crystal; symmetry; method; result
bismuth oxide; Fdd2, no. 43; PBE; "volume of the unit cell (Z = 8) 742.8 Å³; volume per atom 18.57 Å³"
AuSn₄; I4₁/a, no. 88; PBEsol; unit cell volume (Z = 4) 504.9 Å³
Y3Os2Au; P4/mmm; PBEsol; "cell volume V (Z = 1) 120.9 Å³; volume per atom 20.15 Å³"
TiPdZn; P6₃/mmc, no. 194; r2SCAN; cell volume V (Z = 2) 88.44 Å³
W3BP2; Cmcm; PBE; "cell volume V 318.7 Å³; number of formula units Z 4"
Nb₄Zn₃Al₆Si₃; Pmm2, no. 25; PBEsol; "unit cell volume 239.9 Å³; number of formula units Z 1"
KScTi₂O₆; P4/mmm, no. 123; PBE; "volume of the conventional unit cell (10 atoms) 115.6 Å³; volume per atom 11.56 Å³"
Ca2AlMoO6; P21/c; r2SCAN+U; cell volume (Z = 2) 218.2 Å³
SrMgAg₂In₂; P3̄m1, no. 164; r2SCAN; "unit cell volume (Z = 1) 149.3 Å³; volume per atom 24.88 Å³"
Cu₂AuAg₆Sn₃; C2/m, no. 12; SOGGA; "unit-cell volume 408.9 Å³; number of atoms in the cell 24"
Zr₄CON₂; I4/mmm, no. 139; r2SCAN; volume of the unit cell (16 atoms) 197.4 Å³
HfSnPt2Se8; P2/m; rev-vdW-DF2; unit cell volume (Z = 1) 281.8 Å³
Y₃Au₂In; P4/mmm, no. 123; WC; "unit cell volume 139.1 Å³; number of atoms in the cell 6; volume per atom 23.18 Å³"
GdPdCd; P6̄2m, no. 189; PBE; "unit-cell volume (Z = 3) 202.6 Å³; volume per atom 22.51 Å³"
TlCuMn₂Te₃; Amm2, no. 38; r2SCAN+rVV10; unit cell volume (14 atoms) 378.1 Å³
Rb₂Cu₂TiS₄; P4₂/mcm, no. 132; rVV10; "cell volume V 418.3 Å³; number of atoms in the cell 18; volume per atom 23.24 Å³"
B2 CuZn; -; HSEsol; "conventional cell volume 24.92 Å³; number of atoms in the cell 2"
TaVSe₈; P422, no. 89; SevenNet-l3i5 (machine-learned potential); "conventional cell volume 229.3 Å³; number of atoms in the cell 10"
HgGaAlSe₃Te; P1, no. 1; MS0; "unit cell volume 195.5 Å³; number of formula units Z 1"
selenium; P3₁21, no. 152; LDA; volume of the unit cell (3 atoms) 68.74 Å³
w-BN; P63mc; HSE06; unit-cell volume (4 atoms) 23.32 Å³
oxygen difluoride; Pnma, no. 62; r2SCAN+rVV10; cell volume (Z = 4) 157.0 Å³
strontium hydroxychloride; P6₃mc, no. 186; r2SCAN; conventional cell volume (8 atoms) 148.5 Å³
LiAcH₃; Pm3̄m, no. 221; BEEF-vdW; "unit-cell volume 61.30 Å³; number of formula units Z 1; volume per atom 12.26 Å³"
CrO(OH); R3m; r2SCAN+U+rVV10; "unit cell volume (hexagonal axes) 103.1 Å³; number of atoms in the cell 12; volume per atom 8.590 Å³"
cubic silver oxide; Pn3̄m, no. 224; PBEsol; "unit-cell volume (6 atoms) 104.0 Å³; volume per atom 17.33 Å³"
rock salt lanthanum phosphide; -; PBE; cell volume V (8 atoms) 221.8 Å³
rutile NiF2; P42/mnm; LDA+U; "unit cell volume 63.28 Å³; number of formula units Z 2; volume per atom 10.55 Å³"
RaCaSbH; P4/nmm, no. 129; r2SCAN+rVV10; unit cell volume (8 atoms) 228.6 Å³
Sn₂W₈Se₁₃S₁₆; P1̄, no. 2; r2SCAN+rVV10; "cell volume V 871.3 Å³; number of atoms in the cell 39"
La₂CCl; R3̄m, no. 166; r2SCAN; "volume of the conventional unit cell (hexagonal axes) 284.2 Å³; number of formula units Z 3"
Hf2SSe3; Pm; rev-vdW-DF2; "cell volume V 145.1 Å³; number of formula units Z 1"